Simulation summary

Crystal  Symmetry  Functional  CBM effective mass [mₑ]
BInO3  Pnnm, no. 58  r2SCAN  0.45